Simulation summary

Pb3As2O8 (R-3m); r2SCAN; gap slope with pressure: 35.5 meV/GPa; theoretical gap slope with log volume: -2.78 eV; theoretical least direct gap slope with log volume: -2.83 eV; hydrostatic bulk modulus: 78.2 GPa
intermetallic Ti2FeCu (Fm-3m); r2SCAN; permittivity at 633 nm (ε1): 5.4; permittivity at 633 nm (ε2): 14
strontium aluminum oxide (Sr2Al6O11) (Pnnm), La_Sr, 4g (0.38, 0.64, 0), in the defect's most favourable growth limit; r2SCAN with HSE06 band edges (remark: further charges may be stable); formation energy with Fermi level in mid gap: -0.90 eV
DyPS4 (I41/acd), Hf on Dy's site, site 8a at 0 0.25 0.38; r2SCAN with HSE06 band edges (remark: further charges may be stable; 4f levels left out); transition level above valence band (+1/-1): 2.37 eV; transition level below conduction band (+1/-1): 0.84 eV
SnSr2Se2S2 (P21/m); r2SCAN+rVV10 shifted to the HSE06 gap; refractive index at 589 nm (along b): 2.44; refractive index at 589 nm (nearly perpendicular to the bc plane): 2.45; refractive index at 589 nm (at 3° from c): 2.59
rubidium sodium zinc fluoride (Rb3Na2ZnF9) (P-3m1); HSE06; theoretical band gap: 0.00 eV
intermetallic La3Pd3Ag (C2/m); r2SCAN; plasma frequency: 2.79 eV; rms Fermi velocity: 3.39 ×10⁵ m/s; resistivity times mean free path: 22.8 ×10⁻¹⁶ Ω m²; lowest plasma frequency: 2.49 eV; highest plasma frequency: 3.00 eV; resistivity times mean free path along best axis: 19.9 ×10⁻¹⁶ Ω m²
Sn7C (Cm); PBEsol (remark: without LO-TO splitting); top optical phonon: 522 cm-1